At the PBE level, Cr5Si3 in I4/mcm, No. 140 shows a unit cell volume of 377.0 Å³, a number of formula units Z of 4 and a volume per atom of 11.78 Å³. At the r²SCAN level, PbBe15O16 in P3 shows a unit cell volume (Z = 1) of 252.8 Å³. According to r²SCAN, BaTiAs2 in Cmcm has a unit cell volume (Z = 4) of 424.7 Å³ and a volume per atom of 26.54 Å³. At the PBEsol level, TaMnCoGa in F-43m, No. 216 shows a unit cell volume (16 atoms) of 202.4 Å³ and a volume per atom of 12.65 Å³. At the r2SCANh level, ordered Ba0.25Sr0.75ZrO3 in P4/mmm, No. 123 shows a unit cell volume of 286.4 Å³, a number of atoms in the cell of 20 and a volume per atom of 14.32 Å³. At the PBEsol level, Ba2SbAsO6 in Fm-3m shows a unit cell volume (40 atoms) of 555.2 Å³. At the PBE level, ZrTi2N3 in Immm, No. 71 shows a unit cell volume of 126.1 Å³, a number of formula units Z of 2 and a volume per atom of 10.51 Å³. At the optB88-vdW level, PdIn in Pm-3m shows a unit cell volume of 36.04 Å³, a number of atoms in the cell of 2 and a volume per atom of 18.02 Å³. According to SevenNet-0 (machine-learned potential), ordered Hf0.5Zr0.5TaO4 in Pm, No. 6 has a unit cell volume of 139.1 Å³ and a number of atoms in the cell of 12. At the PET-OMat-S (machine-learned potential) level, Pt3Ni3Sn2 in P-4m2, No. 115 shows a unit cell volume (8 atoms) of 119.7 Å³ and a volume per atom of 14.96 Å³. At the r²SCAN level, Zn4Ga5Al2 in Immm, No. 71 shows a unit cell volume (Z = 2) of 369.6 Å³. At the GFN1-xTB (tight binding) level, Cu3AgBr4 in P-43m, No. 215 shows a unit cell volume (Z = 1) of 208.7 Å³. According to vdW-DF-cx, Na2Ga2GeS6 in Fdd2 has a unit cell volume of 2063 Å³, a number of atoms in the cell of 88 and a volume per atom of 23.44 Å³. According to PET-OMAD-S (machine-learned potential), BeCd2ZnTe4 in R3m, No. 160 has a unit cell volume (hexagonal axes, 24 atoms) of 708.5 Å³. According to PBE, NaI in Fm-3m, No. 225 has a unit cell volume (Z = 4) of 279.0 Å³. At the r2SCAN+rVV10 level, LaZnSbO in P4/nmm, No. 129 shows a unit cell volume (8 atoms) of 168.9 Å³ and a volume per atom of 21.11 Å³. According to r²SCAN, RbRuO2 in I-42d, No. 122 has a unit cell volume of 267.5 Å³ and a number of formula units Z of 4. At the r²SCAN level, NiCu4Zn in C2/m, No. 12 shows a unit cell volume of 138.1 Å³, a number of formula units Z of 2 and a volume per atom of 11.51 Å³. At the r2SCAN+SOC level, Ti2Ru3IrAl2 in I-4m2, No. 119 shows a unit cell volume (16 atoms) of 221.8 Å³. At the LDA level, B1 LaAs shows a unit cell volume of 223.4 Å³ and a number of formula units Z of 4. At the r²SCAN level, LiYH4 in P21/m, No. 11 shows a unit cell volume (12 atoms) of 108.0 Å³. At the PBE+U level, BaCrSi2O7 in Cmcm, No. 63 shows a unit cell volume of 599.7 Å³ and a number of atoms in the cell of 44. At the LDA level, Zn2TeSe in P-4m2, No. 115 shows a unit cell volume of 97.26 Å³ and a number of formula units Z of 1. According to r2SCAN+rVV10, NaCa2PuBr8 in P2/m has a unit cell volume of 388.3 Å³ and a number of atoms in the cell of 12.